{"formula": "ordered Cd0.5Zn0.5S", "sg": "P3m1", "xc": "DFT (PBEsol)", "volume of the conventional unit cell (4 atoms) [Å³]": 87.70}
{"formula": "OsRuP4", "sg": "P2/m", "xc": "DFT (PBEsol)", "unit cell volume [Å³]": 86.69, "number of atoms in the cell": 6, "volume per atom [Å³]": 14.45}
{"formula": "Pd2TlIn2", "sg": "P-3m1", "xc": "DFT (PBE)", "volume of the unit cell [Å³]": 108.2, "number of atoms in the cell": 5}
{"formula": "BaZn2Sb2", "sg": "P-3m1", "xc": "DFT (PBEsol)", "unit cell volume [Å³]": 140.5, "number of atoms in the cell": 5}
{"formula": "Pb5SSe4", "sg": "I4/mmm", "xc": "DFT (PBEsol)", "volume of the unit cell [Å³]": 557.4, "number of formula units Z": 2, "volume per atom [Å³]": 27.87}
{"formula": "TiGeO4", "sg": "Pnc2", "xc": "SevenNet-0 (machine-learned potential)", "cell volume V [Å³]": 120.1, "number of atoms in the cell": 12, "volume per atom [Å³]": 10.01}
{"formula": "Ta2Mo", "sg": "Cmcm", "xc": "r2SCAN meta-GGA", "volume of the unit cell [Å³]": 205.3, "number of atoms in the cell": 12}
{"formula": "CrFe3Tl2Se4", "sg": "P-4m2", "xc": "rev-vdW-DF2", "cell volume V (10 atoms) [Å³]": 197.4}
{"formula": "monoclinic CuF2", "sg": "P21/c", "xc": "PBE0", "unit cell volume [Å³]": 70.74, "number of atoms in the cell": 6}
{"formula": "NiO2", "sg": "R-3m", "xc": "HSE06+D3", "conventional cell volume (hexagonal axes, Z = 3) [Å³]": 90.64}
{"formula": "AgInS2", "sg": "P-4m2", "xc": "DFT (PBEsol)", "unit cell volume (Z = 1) [Å³]": 95.25}
{"formula": "RbNaMgF4", "sg": "P4/mmm", "xc": "DFT (PBEsol)", "volume of the unit cell (Z = 1) [Å³]": 118.0}
{"formula": "wurtzite ZnO", "xc": "DFT-LDA", "cell volume V [Å³]": 45.75, "number of formula units Z": 2, "volume per atom [Å³]": 11.44}
{"formula": "GeIn2Te4", "sg": "R3m", "xc": "rev-vdW-DF2", "unit cell volume (hexagonal axes, Z = 3) [Å³]": 629.1, "volume per atom [Å³]": 29.96}
{"formula": "RuBe", "sg": "Pm-3m", "xc": "DFT (PBE)", "cell volume V (2 atoms) [Å³]": 21.58}
{"formula": "CdZrZnSn", "sg": "Pmmm", "xc": "SOGGA", "unit cell volume (Z = 1) [Å³]": 76.40}
{"formula": "YAlC", "sg": "Cmcm", "xc": "r2SCAN meta-GGA", "unit cell volume [Å³]": 196.6, "number of atoms in the cell": 12}
{"formula": "AsSe3S2F", "sg": "P1", "xc": "BEEF-vdW", "remark": "doubtful: it relaxed to a cell whose proportions differ from the given one's by over 8%", "cell volume [Å³]": 211.0, "number of formula units Z": 1, "volume per atom [Å³]": 30.14}
{"formula": "Ir2Co2NiAl5", "sg": "C2/m", "xc": "PET-OMat-S (machine-learned potential)", "volume of the conventional unit cell (Z = 2) [Å³]": 253.1}
{"formula": "Ni3Ga2Sb4", "sg": "C2/m", "xc": "r2SCAN+rVV10", "unit cell volume (Z = 14) [Å³]": 2344}
{"formula": "SrCa2Cu2", "sg": "Cmc2_1", "xc": "r2SCAN meta-GGA", "volume of the conventional unit cell [Å³]": 596.2, "number of formula units Z": 4}
{"formula": "TaNb2O5", "sg": "R-3", "xc": "r2SCAN meta-GGA", "volume of the unit cell (hexagonal axes, 240 atoms) [Å³]": 3098, "volume per atom [Å³]": 12.91}
{"formula": "ScReSi", "sg": "P-62m", "xc": "DFT (PBE)", "cell volume (9 atoms) [Å³]": 143.6}
{"formula": "Sn2PbSi5", "sg": "Cm", "xc": "HISS", "unit-cell volume (Z = 2) [Å³]": 402.4, "volume per atom [Å³]": 25.15}
{"formula": "rock salt ZrN", "xc": "DFT (PBE)", "volume of the unit cell [Å³]": 97.04, "number of formula units Z": 4}
{"formula": "wurtz-kesterite Cu2ZnGeS4", "xc": "r2SCAN+rVV10", "volume of the conventional unit cell (16 atoms) [Å³]": 293.1}
{"formula": "Cu3PSe3S", "sg": "Pmn2_1", "xc": "r2SCAN+D3", "unit cell volume [Å³]": 306.1, "number of formula units Z": 2, "volume per atom [Å³]": 19.13}
{"formula": "LaNi3In2", "sg": "P-62m", "xc": "DFT (PBE)", "unit cell volume [Å³]": 330.5, "number of atoms in the cell": 18, "volume per atom [Å³]": 18.36}
{"formula": "NiPtGeSi", "sg": "Pm", "xc": "PET-OMat-S (machine-learned potential)", "cell volume V [Å³]": 117.2, "number of atoms in the cell": 8}
{"formula": "PbSn2Se3", "sg": "P-3m1", "xc": "r2SCAN meta-GGA", "volume of the conventional unit cell (Z = 1) [Å³]": 168.1, "volume per atom [Å³]": 28.02}
{"formula": "NaO2", "sg": "Cmce", "xc": "r2SCAN meta-GGA", "volume of the conventional unit cell [Å³]": 305.3, "number of formula units Z": 8}
{"formula": "HgZn2S3", "sg": "Fdd2", "xc": "r2SCANh", "unit cell volume [Å³]": 2057, "number of formula units Z": 16, "volume per atom [Å³]": 21.43}